Calculated properties

We ran DFT-r2SCAN on CaNiAlSi₂ (space group I4̄m2, tetragonal) and found that its electronic density of states at the Fermi level N(EF) is 0.24 per eV per atom.
When La2Rh3Cu (space group R-3m) is calculated with DFT-r2SCAN, the electronic density of states at the Fermi level N(EF) is 0.53 per eV per atom.
When Ba₄Pd₅As₅ (space group Cmcm, orthorhombic) is calculated with DFT-r2SCAN, the electronic density of states at the Fermi level N(EF) is 0.37 per eV per atom.
When Ca₂MgPtAl₃Ge₂ (space group Amm2, orthorhombic) is calculated with DFT-r2SCAN, the electronic density of states at the Fermi level N(EF) is 0.29 per eV per atom.
We ran r2SCAN+rVV10 on Sn₃SeS₂ (space group P3̄m1, trigonal) and found that its electronic density of states at the Fermi level N(EF) is 0.015 per eV per atom.
We ran DFT-r2SCAN on HfCoRhZn (space group F-43m) and found that its electronic density of states at the Fermi level N(EF) is 0.28 per eV per atom.
When YCo₂Ga₂B (space group P4/mmm, tetragonal) is calculated with DFT-r2SCAN, the electronic density of states at the Fermi level N(EF) is 0.37 per eV per atom.
We ran r2SCAN+rVV10 on SrCaIrGa (space group R3m, rhombohedral) and found that its electronic density of states at the Fermi level N(EF) is 0.64 per eV per atom.
When Hf₆NiTe₂ (space group P6̄2m, hexagonal) is calculated with DFT-r2SCAN, the electronic density of states at the Fermi level N(EF) is 0.44 per eV per atom.
When Y₈MgS₄ (space group I4/m, tetragonal) is calculated with r2SCAN+rVV10, the electronic density of states at the Fermi level N(EF) is 0.61 per eV per atom.
When CoPt₂Se₆ (space group C2/m, monoclinic) is calculated with r2SCAN+rVV10, the electronic density of states at the Fermi level N(EF) is 0.34 per eV per atom.
When Ca₃Cu₆Al₂ (space group Im3̄m, cubic) is calculated with DFT-r2SCAN, the electronic density of states at the Fermi level N(EF) is 0.56 per eV per atom.
When Ca2NiAu (space group Amm2) is calculated with DFT-r2SCAN, the electronic density of states at the Fermi level N(EF) is 0.39 per eV per atom.
When ZrTaSn (space group I4/mmm, tetragonal) is calculated with DFT-r2SCAN, the electronic density of states at the Fermi level N(EF) is 0.45 per eV per atom.
When Ca₂Pd₃Bi₅ (space group Cmc2₁, orthorhombic) is calculated with r2SCAN+rVV10, the electronic density of states at the Fermi level N(EF) is 0.36 per eV per atom.
We ran DFT-r2SCAN on Hf₃Cu₅ (space group P4/mmm, tetragonal) and found that its electronic density of states at the Fermi level N(EF) is 0.37 per eV per atom.
We ran DFT-r2SCAN on TiNiSi-type MnNiGe and found that its electronic density of states at the Fermi level N(EF) is 0.45 per eV per atom.
We ran r2SCAN+rVV10 on Ba4GeBr3 (space group P2/c) and found that its electronic density of states at the Fermi level N(EF) is 0.35 per eV per atom.
When U₂Ir₃Si₅ (space group Ibam, orthorhombic) is calculated with DFT-r2SCAN, the electronic density of states at the Fermi level N(EF) is 0.53 per eV per atom.
When LaMgPdCu (space group R3m, rhombohedral) is calculated with DFT-r2SCAN, the electronic density of states at the Fermi level N(EF) is 0.53 per eV per atom.
We ran DFT-r2SCAN on ScRh₃Ga₂ (space group P3̄m1, trigonal) and found that its electronic density of states at the Fermi level N(EF) is 0.24 per eV per atom.
We ran DFT-r2SCAN on Sc₂ZrTiN₄ (space group P2/m, monoclinic) and found that its electronic density of states at the Fermi level N(EF) is 0.28 per eV per atom.
When RhZnGe (space group P4/nmm) is calculated with DFT-r2SCAN, the electronic density of states at the Fermi level N(EF) is 0.33 per eV per atom.
When Ir2PdZn9 (space group P4/mmm) is calculated with DFT-r2SCAN, the electronic density of states at the Fermi level N(EF) is 0.34 per eV per atom.
When TbPtAl (space group Pnma) is calculated with DFT-r2SCAN, the electronic density of states at the Fermi level N(EF) is 0.47 per eV per atom.
When Ba₄PdIn (space group P2₁/m, monoclinic) is calculated with DFT-r2SCAN, the electronic density of states at the Fermi level N(EF) is 0.93 per eV per atom.
When ZrNb₂Co₉ (space group R3̄m, rhombohedral) is calculated with DFT-r2SCAN, the electronic density of states at the Fermi level N(EF) is 1.13 per eV per atom.
We ran DFT-r2SCAN on LaAg₂GaGe (space group P4/nmm, tetragonal) and found that its electronic density of states at the Fermi level N(EF) is 0.37 per eV per atom.
When Sr3RhTi2O9 (space group P-3m1) is calculated with DFT-r2SCAN, the electronic density of states at the Fermi level N(EF) is 0.27 per eV per atom.
We ran DFT-r2SCAN on Hf₄Rh₇Ge₆ (space group Im3̄m, cubic) and found that its electronic density of states at the Fermi level N(EF) is 0.30 per eV per atom.
When Sc₄Pd₁₅Bi (space group P4/mmm, tetragonal) is calculated with DFT-r2SCAN, the electronic density of states at the Fermi level N(EF) is 0.45 per eV per atom.
When Ni2Pt3Ag (space group P4/mmm) is calculated with DFT-r2SCAN, the electronic density of states at the Fermi level N(EF) is 0.82 per eV per atom.